First-principles data

Crystal	Symmetry	Method	Result
LaScSb	I4/mmm, No. 139	DFT-PBEsol	unit cell volume (12 atoms) 331.8 Å³; volume per atom 27.65 Å³
AgIn₃As₂Te₂	P4̄m2, No. 115	optPBE-vdW	unit-cell volume (Z = 1) 261.6 Å³